Calculated properties

hexagonal Al3Hf3Pd2Pt (P-6, #174); r2SCAN; colour CIELAB (L*): 79; colour CIELAB (a*): -2; colour CIELAB (b*): 2; colour CIELAB (C*): 3
tetragonal CuPd9Zr2 (P4/mmm, #123); r2SCAN; colour CIELAB (L*): 83; colour CIELAB (a*): -5; colour CIELAB (b*): 2; colour CIELAB (C*): 5
Ti2V3C4 (C2/m); r2SCAN; colour CIELAB (L*): 75; colour CIELAB (a*): 2; colour CIELAB (b*): 3; colour CIELAB (C*): 4
orthorhombic AuGa2Y (Cmcm, #63); r2SCAN; colour CIELAB (L*): 80; colour CIELAB (a*): -1; colour CIELAB (b*): 0.00; colour CIELAB (C*): 1